Computed values

According to r²SCAN, Fe1 Nb1 Ni14 (P4/mmm) has a magnetisation of 0.71 T and a spin polarisation at Fermi level of -71 %.